Simulation summary

cubic hafnium(IV) silicate in F-43m, cubic was studied in DFT-PBE, where its cell volume V (24 atoms) equals 560.4 Å³ and its volume per atom equals 23.35 Å³.
orthorhombic Ba2ZnBi2 in Ibam, orthorhombic was studied in DFT-r2SCAN, where its conventional cell volume (Z = 4) equals 759.6 Å³.
Within SevenNet-l3i5+D3(BJ) (machine-learned potential), Ca4MgTe2S3 in Imm2 is found to have a volume of the unit cell of 497.2 Å³, a number of atoms in the cell of 20 and a volume per atom of 24.86 Å³.
orthorhombic ordered Na0.5Li0.5RuO2 in Fdd2, orthorhombic was studied in DFT-r2SCAN, where its cell volume V equals 596.0 Å³ and its number of atoms in the cell equals 64.
Within N12, monoclinic AuCu3O2 in P2, monoclinic is found to have a unit cell volume (12 atoms) of 166.9 Å³ and a volume per atom of 13.90 Å³.
Within r2SCAN+U+rVV10, tetragonal BaLaMnO4 in I4mm, tetragonal is found to have a unit cell volume (Z = 2) of 199.6 Å³ and a volume per atom of 14.26 Å³.
monoclinic Sn5Si11 in Pm, monoclinic was studied in PET-MAD-S 1.6 (machine-learned potential), where its volume of the conventional unit cell equals 388.9 Å³ and its number of formula units Z equals 1.
monoclinic cadmium metastannate in C2/m, monoclinic was studied in DFT-r2SCAN, where its unit cell volume (Z = 4) equals 274.0 Å³.
tetragonal Cr3Ni12Al in P4/mmm, tetragonal was studied in DFT-r2SCAN, where its conventional cell volume (16 atoms) equals 175.4 Å³ and its volume per atom equals 10.96 Å³.
tetragonal BeHgGe2P4 in I-4, tetragonal was studied in MS0, where its volume of the unit cell (16 atoms) equals 313.9 Å³.
tetragonal BaAg2S2 in I4/mmm, tetragonal was studied in PET-OMat-S (machine-learned potential), where its cell volume equals 231.7 Å³ and its number of atoms in the cell equals 10.
Within PET-OMat-S (machine-learned potential), tetragonal scandium disilicide in I4_1/amd, tetragonal is found to have a conventional cell volume of 208.3 Å³ and a number of formula units Z of 4.
tetragonal BeZnSn2As4 in I-4, tetragonal was studied in DFT-r2SCAN, where its volume of the unit cell equals 379.4 Å³ and its number of atoms in the cell equals 16.
monoclinic La3Ni2TaO9 in P2_1/c, monoclinic was studied in r2SCAN+U, where its unit-cell volume equals 756.6 Å³ and its number of formula units Z equals 4.
Within DFT-r2SCAN, monoclinic SrRu2Si in P2_1/m, monoclinic is found to have a cell volume V (16 atoms) of 320.5 Å³.
Within DFT-r2SCAN, triclinic Ba4Pt3O9 in P1, triclinic is found to have a cell volume V (48 atoms) of 764.6 Å³.